Calculated properties

1. O1-CoO2: r2SCAN+U largest local moment 1.04 Bohr magnetons, magnetization 0.00 T, energy by which FM order is favored over the best competing order -18.5 meV per magnetic atom
2. FeSiO3 (C2/c): r2SCAN+U antiferromagnetic ordering temperature 25 K, magnetic ordering temperature in the mean-field approximation 46 K, T_CW 32 K, bandwidth of spin-wave excitations 11 meV, maximum spin-wave velocity 0.65 km/s, slowest magnon speed 0.46 km/s [experimental value: FeSiO3 (orthoferrosilite, orthorhombic pyroxene, Pbca): Curie-Weiss temperature 30 K; FeSiO3 (orthopyroxene, Pbca): Néel temperature 37 K (Mössbauer spectroscopy)]
3. Na3CePu3S8 (sodium cerium plutonium sulfide) (R-3m, rhombohedral): r2SCAN+rVV10 NN Ce–S separation 2.74 angstrom, NN Pu–S separation 2.79 angstrom, NN Na–S separation 2.92 angstrom
4. LiGe (lithium germanide) (I41/amd, tetragonal), (114) face: r²SCAN work function 3.81 eV